When a Cl-for-N substitution (Cl_N) in melt-quenched amorphous AlN (atomic ratio Al:N = 50:50) (mean over sites) is calculated with DFT (r2SCAN) (remark: the same calculation in HSE06 failed its lab check in oxides; a learned potential made the glass), the double donor level (+2/+1) above Ev is 1.75 eV, the donor level (+1/0) above Ev is 1.73 eV and the transition level (+2/0) above Ev is 1.74 eV.
We ran hybrid DFT (HSE06) on an In vacancy defect (Vac_In) in Ag2InGaO4 [P-3m1] and found that its double acceptor level (-1/-2) above Ev is 0.71 eV, its double acceptor level (-1/-2) below Ec is 1.04 eV, its triple acceptor level (-2/-3) above Ev is 1.10 eV and its triple acceptor level (-2/-3) below Ec is 0.65 eV.
We ran hybrid DFT (HSE06) on a Be–H defect pair (Be_Ga–H_i) in ZB gallium arsenide (remark: at or just beyond a band edge in HSE06) and found that its transition level (0/-2) above Ev is 1.42 eV and its transition level (0/-2) below Ec is -0.07 eV.
When interstitial H in Cu2ZnGeTe4 [I-4] is calculated with r2SCAN+rVV10 with HSE06 band edges, the transition level (+1/-1) above Ev is 0.32 eV and the transition level (+1/-1) below Ec is 0.23 eV.
We ran hybrid DFT (HSE06) on interstitial H (H_i) in CaB4S7 [Pmn2_1] and found that its transition level (+1/-1) above Ev is 1.81 eV and its transition level (+1/-1) below Ec is 1.96 eV.
We ran r2SCAN with HSE06 band edges on a Nb-on-Lu antisite (Nb_Lu) in fergusonite lutetium niobate [C2/c] (remark: further charges may be stable) and found that its double donor level (+2/+1) above Ev is 3.24 eV, its double donor level (+2/+1) below Ec is 1.99 eV, its donor level (+1/0) above Ev is 4.07 eV and its donor level (+1/0) below Ec is 1.16 eV.
We ran hybrid DFT (HSE06) on B vacancy in YB3O6 [Ibam] (site 4b at 0.5 0 0.25) (remark: further charges may be stable) and found that its transition level (+3/+1) above Ev is 0.29 eV, its transition level (+3/+1) below Ec is 6.64 eV, its donor level (+1/0) above Ev is 1.38 eV, its donor level (+1/0) below Ec is 5.55 eV, its acceptor level (0/-1) above Ev is 1.81 eV and its acceptor level (0/-1) below Ec is 5.12 eV.
We ran r2SCAN with HSE06 band edges on V on Ga's site in ZnInGaO4 [R3m] and found that its double donor level (+2/+1) above Ev is 1.70 eV, its double donor level (+2/+1) below Ec is 1.31 eV and its donor level (+1/0) above Ev is 2.66 eV.
When a F-for-O substitution (F_O) in SrZn2(AsO4)2 [P2_1/c] (site 4e at 0.42 0.21 0.57) is calculated with r2SCAN with HSE06 band edges, the transition level (+1/-1) above Ev is 3.26 eV and the transition level (+1/-1) below Ec is 1.81 eV.
We ran hybrid DFT (HSE06) on interstitial H (H_i) in stephanite (Ag5SbS4) and found that its transition level (+1/-1) above Ev is 1.28 eV and its transition level (+1/-1) below Ec is 0.28 eV.
We ran DFT (r2SCAN) on O on N's site in amorphous Al3O3N (mean over sites) (remark: the same calculation in HSE06 failed its lab check in oxides; a learned potential made the glass) and found that its donor level (+1/0) above Ev is 3.66 eV, its acceptor level (0/-1) above Ev is 3.33 eV and its transition level (+1/-1) above Ev is 3.50 eV.
When a Mg-for-Y substitution (Mg_Y) in yttrium sulfide [Pnma] (site 4c at 0.01 0.25 0.19) is calculated with DD-RSH-CAM, the transition level (+1/-1) above Ev is 0.66 eV and the transition level (+1/-1) below Ec is 1.00 eV.
When the As self-interstitial (As_i) in chalcopyrite BeSiAs2 is calculated with hybrid DFT (HSE06) (remark: further charges may be stable), the transition level (+1/-1) above Ev is 0.96 eV and the transition level (+1/-1) below Ec is 0.69 eV.
When a Zr-for-Sc substitution (Zr_Sc) in CaSc2S4 [Pnma] (site 4c at 0.09 0.25 0.9) is calculated with hybrid DFT (HSE06), the donor level (+1/0) above Ev is 2.10 eV and the donor level (+1/0) below Ec is 0.16 eV.
When a Rb vacancy defect (Vac_Rb) in RbZn2(HPO4)(PO4) [P-1] is calculated with hybrid DFT (HSE06) (remark: further charges may be stable), the acceptor level (0/-1) above Ev is 0.66 eV and the acceptor level (0/-1) below Ec is 5.30 eV.
We ran r2SCAN+rVV10 with HSE06 band edges on a C-for-As substitution (C_As) in K3Ag3As2 [R-3m] and found that its donor level (+1/0) above Ev is 0.31 eV, its donor level (+1/0) below Ec is 1.33 eV, its acceptor level (0/-1) above Ev is 1.04 eV and its acceptor level (0/-1) below Ec is 0.59 eV.